{"compound": "tetragonal VGeO₄", "space_group": "I4₁md", "method": "HSEsol", "remark": "other calculations of this phase find no net moment", "total spin moment [μB per formula unit]": 1.00}
{"compound": "FeCoNi2", "space_group": "F-43m", "method": "TPSS", "total spin moment [μB per formula unit]": 5.65}
{"compound": "tetragonal niobium diboride", "space_group": "I4₁/amd", "method": "PBEsol", "total spin moment [μB per formula unit]": 0.00}
{"compound": "cubic Sn₃Sb₂Te₃", "space_group": "Pm-3m", "method": "r2SCAN", "total spin moment [μB per formula unit]": 0.00}
{"compound": "tetragonal InTiSc₂O", "space_group": "P4/mmm", "method": "TM", "remark": "another spin order may be lower", "total spin moment [μB per formula unit]": 0.61}
{"compound": "cubic TcNaO₃", "space_group": "Pm-3m", "method": "PBEsol", "total spin moment [μB per formula unit]": 0.00}
{"compound": "GeAs2Te4", "space_group": "C2/m", "method": "r2SCAN+rVV10", "total spin moment [μB per formula unit]": 0.00}
{"compound": "orthorhombic PtRh₅", "space_group": "Cmmm", "method": "r2SCAN", "total spin moment [μB per formula unit]": 0.00}
{"compound": "trigonal FeSc₅Po₆", "space_group": "P-31m", "method": "WC", "remark": "not the ground state", "total spin moment [μB per formula unit]": 3.05}
{"compound": "rhombohedral Bi₃YO₆", "space_group": "R-3", "method": "r2SCAN", "total spin moment [μB per formula unit]": 0.00}
{"compound": "MgZnGaS3Cl", "space_group": "P2/c", "method": "HSE06", "total spin moment [μB per formula unit]": 0.00}
{"compound": "hexagonal Co₃Sc₂Si", "space_group": "P6₃/mmc", "method": "r2SCAN", "total spin moment [μB per formula unit]": 0.00}
{"compound": "orthorhombic In₉Mo₂Nb", "space_group": "Fmmm", "method": "HSE12s", "remark": "another spin order may be lower", "total spin moment [μB per formula unit]": 2.13}
{"compound": "BaMg4GeAs2", "space_group": "P4/mmm", "method": "r2SCAN", "total spin moment [μB per formula unit]": 0.00}
{"compound": "orthorhombic boron monoselenide", "space_group": "Cmc2₁", "method": "r2SCAN+rVV10", "total spin moment [μB per formula unit]": 0.00}
{"compound": "orthorhombic AuPd₁₄Fe", "space_group": "Amm2", "method": "r2SCAN", "total spin moment [μB per formula unit]": 8.33}
{"compound": "tetragonal copper(II) metaborate", "space_group": "I-4", "method": "r2SCAN+U", "total spin moment [μB per formula unit]": 0.00}
{"compound": "BaCoGaN2", "space_group": "P21", "method": "r2SCAN", "total spin moment [μB per formula unit]": 0.00}
{"compound": "orthorhombic VWS₄", "space_group": "Cmmm", "method": "LDA", "total spin moment [μB per formula unit]": 0.00}
{"compound": "tetragonal RuHfBa₂O₆", "space_group": "P4/mmm", "method": "r2SCAN", "remark": "not the ground state", "total spin moment [μB per formula unit]": 2.17}
{"compound": "KCu3Te2", "space_group": "C2/m", "method": "r2SCAN", "total spin moment [μB per formula unit]": 0.00}
{"compound": "melilite-type Be₂LiNa₂F₇", "method": "r2SCAN+rVV10", "total spin moment [μB per formula unit]": 0.00}
{"compound": "baddeleyite-type NbON", "space_group": "P21/c", "method": "optB86b-vdW", "total spin moment [μB per formula unit]": 0.00}
{"compound": "PdIn2I8", "space_group": "C2/m", "method": "r2SCAN+rVV10", "total spin moment [μB per formula unit]": 0.00}
{"compound": "orthorhombic NpNiLa₂S₅", "space_group": "Cmc2₁", "method": "r2SCAN", "total spin moment [μB per formula unit]": 0.00}
{"compound": "orthorhombic Co₅Ru", "space_group": "Cmmm", "method": "HSE06", "remark": "doubtful: it relaxed to a cell whose proportions differ from the given one's by over 8%; another spin order may be lower", "total spin moment [μB per formula unit]": 11.90}
{"compound": "AlCo", "space_group": "R-3m", "method": "r2SCAN", "remark": "another spin order may be lower", "total spin moment [μB per formula unit]": 1.05}
{"compound": "rhombohedral Be₃ScO₆B", "space_group": "R3", "method": "r2SCAN", "total spin moment [μB per formula unit]": 0.00}
{"compound": "trigonal V₃SrBa₂O₉", "space_group": "P-3m1", "method": "rVV10", "remark": "doubtful: the k-mesh, or the interpolation on it, may be too coarse; another spin order may be lower", "total spin moment [μB per formula unit]": 0.82}
{"compound": "MnFeCo3PtNi2", "space_group": "P2/m", "method": "PBEsol+SOC", "remark": "another spin order may be lower", "total spin moment [μB per formula unit]": 11.63}
{"compound": "CuAu", "space_group": "Imma", "method": "revTPSS", "total spin moment [μB per formula unit]": 0.00}
{"compound": "monoclinic Na₃Al₃P₄O₁₆", "space_group": "C2/c", "method": "r2SCAN", "total spin moment [μB per formula unit]": 0.00}